According to DFT (r2SCAN), La$_{2}$PtZn$_{3}$Ga$_{4}$ (P$\bar{4}$m2) has a Fermi-level density of states of 0.38 per eV per atom.
At the DFT (r2SCAN) level, Sc$_{2}$CrMn$_{3}$ (C2) shows a Fermi-level density of states of 0.82 per eV per atom.